| Formula | Symmetry | Functional | Result |
|---|---|---|---|
| RbS$_2$IO$_8$ | C2/m | DFT-r2SCAN | unit-cell volume 431.8 Å³; number of atoms in the cell 24 |
| PtCoAl | C2/m | MACE-MPA-0 (machine-learned potential) | volume of the unit cell 160.3 Å³; number of formula units Z 4 |